First-principles data

Within r2SCAN, Sr3WN4 in Pmn21 (remark: signs depend on the cell's orientation) is found to have a d15 of 6.4 pC/N, a d24 of 6.2 pC/N, a d31 of 18.2 pC/N, a d32 of 14.5 pC/N and a d33 of -42.7 pC/N. BaGeAs2 in I-42d was studied in r2SCAN+rVV10 and r2SCAN (remark: signs depend on the cell's orientation), where its d14 equals 9.8 pC/N and its d36 equals 29.5 pC/N. ZnInGaTe3S in P1 was studied in r2SCAN+rVV10 and r2SCAN (remark: signs depend on the cell's orientation), where its d21 equals -1.4 pC/N, its d22 equals 2.0 pC/N, its d23 equals 0.0 pC/N, its d24 equals 3.5 pC/N, its d25 equals 4.4 pC/N and its d26 equals 0.0 pC/N. BiPdSbO6 in P312 was studied in r2SCAN (remark: signs depend on the cell's orientation), where its d14 equals 5.9 pC/N and its d22 equals -5.1 pC/N. MgGaAlTeSe3 in P1 was studied in r2SCAN+rVV10 and r2SCAN (remark: signs depend on the cell's orientation), where its d11 equals 1.2 pC/N, its d12 equals -0.9 pC/N, its d13 equals 0.2 pC/N, its d14 equals -3.8 pC/N, its d15 equals 0.7 pC/N and its d16 equals -0.2 pC/N. Within r2SCAN, SrBe3O4 in P-62c (remark: signs depend on the cell's orientation) is found to have a d11 of 0.4 pC/N. Ba2LaInO5 in Cmc21 was studied in r2SCAN (remark: signs depend on the cell's orientation), where its d15 equals 5.5 pC/N, its d24 equals -2.9 pC/N, its d31 equals -1.1 pC/N, its d32 equals 2.2 pC/N and its d33 equals 0.5 pC/N. Ag2ZnSiO4 in Pc was studied in r2SCAN (remark: signs depend on the cell's orientation), where its d11 equals 16.2 pC/N, its d12 equals -11.4 pC/N, its d13 equals -6.2 pC/N, its d15 equals -9.4 pC/N, its d24 equals 6.1 pC/N and its d26 equals -9.6 pC/N. AgCNH2S2 in I-42d was studied in r2SCAN (remark: signs depend on the cell's orientation), where its d14 equals -5.8 pC/N and its d36 equals -0.8 pC/N. GeAsP in C2 was studied in r2SCAN+rVV10 and r2SCAN (remark: signs depend on the cell's orientation), where its d14 equals 1.0 pC/N, its d16 equals 3.1 pC/N, its d21 equals 1.3 pC/N, its d22 equals -1.5 pC/N, its d23 equals 0.1 pC/N and its d25 equals -0.8 pC/N. ZnMnCr4Se8 in F-43m was studied in r2SCAN and HSE06 (remark: signs depend on the cell's orientation), where its d14 equals 0.8 pC/N. LiMnP3O9 in P212121 was studied in r2SCAN+U and HSE06 (remark: signs depend on the cell's orientation), where its d14 equals 2.8 pC/N, its d25 equals 0.8 pC/N and its d36 equals 2.1 pC/N. Within r2SCAN and HSE06, CuMg2TeO6 in P1 (remark: signs depend on the cell's orientation) is found to have a d21 of 2.3 pC/N, a d22 of -4.6 pC/N, a d23 of -1.6 pC/N, a d24 of 11.3 pC/N, a d25 of -2.8 pC/N and a d26 of 0.7 pC/N. Within r2SCAN, Li2ZnSnSe4 in Pc (remark: signs depend on the cell's orientation) is found to have a d31 of -0.5 pC/N, a d32 of 0.6 pC/N, a d33 of 0.0 pC/N and a d35 of 4.9 pC/N. Hf2Se3S3 in Pm was studied in r2SCAN+rVV10 and r2SCAN (remark: signs depend on the cell's orientation), where its d11 equals 2.5 pC/N, its d12 equals -0.1 pC/N, its d13 equals -0.8 pC/N, its d15 equals 1.2 pC/N, its d24 equals 2.5 pC/N and its d26 equals 0.0 pC/N. Within r2SCAN+rVV10 and r2SCAN, SrCaMgBi2 in Cmc21 (remark: signs depend on the cell's orientation) is found to have a d15 of 2.9 pC/N, a d24 of 10.5 pC/N, a d31 of -3.2 pC/N, a d32 of 11.1 pC/N and a d33 of -9.3 pC/N. Sr3CaHf4O12 in Pm was studied in r2SCAN (remark: signs depend on the cell's orientation), where its d31 equals -0.7 pC/N, its d32 equals 1.2 pC/N, its d33 equals -0.7 pC/N and its d35 equals -1.6 pC/N. Within r2SCAN, MgGaAlO4 in P4122 (remark: signs depend on the cell's orientation) is found to have a d14 of 0.0 pC/N. Within r2SCAN+rVV10 and r2SCAN, Al4SbAs3 in P-43m (remark: signs depend on the cell's orientation) is found to have a d14 of 1.3 pC/N.